DFT results

compound	symmetry	case	functional	remark	average outward displacement of the defect's nearest neighbors [Å]	displacement d_max of the most displaced host atom [Å]
Pb3SnSe3Te	P4mm	neutral Pb vacancy (site 2 of 3), 32-atom cell	r²SCAN+rVV10	-	-0.005	0.182
WV3SeTe7	R3m	W_{Te}^{×} (site 6 of 7), periodic cell with 36 atoms	r²SCAN+rVV10	-	0.123	0.225
Zr3Ni4Sb2As2	Fmm2	As_{Ni}^{×}, periodic cell with 33 atoms	DFT-r2SCAN	-	-0.007	0.339
GaAl3P3As	Pm	V_{As}^{×}, periodic cell with 32 atoms	DFT-r2SCAN	-	-0.209	0.351
Co4PtNi4	I4/mmm	V_{Co}^{×}, periodic cell with 27 atoms	DFT-r2SCAN	-	-0.011	0.064
KNa2SbCl6	R3	V_{Cl}^{×} (4-fold site), periodic cell with 30 atoms	DFT-PBEsol	-	-0.097	1.250
InGa3TeSe3	P3m1	neutral In-on-Te antisite, 32-atom cell	r²SCAN+D3(BJ)	-	-0.110	0.112
Sr2AuIn6	P-3	V_{In}^{×}, periodic cell with 27 atoms	DFT-r2SCAN	-	0.031	0.444
Pb3Zn2S5	Cm	S_{Pb}^{×} (site 3 of 3), periodic cell with 30 atoms	DFT-r2SCAN	-	-0.140	0.386
Rb2ReBr6	Fm-3m	V_{Re}^{×}, periodic cell with 36 atoms	DFT-r2SCAN	not the ground state	0.118	0.237
SnSi3O8	C2	V_{O}^{×} (site 1 of 4), periodic cell with 24 atoms	DFT-r2SCAN	-	-0.317	0.761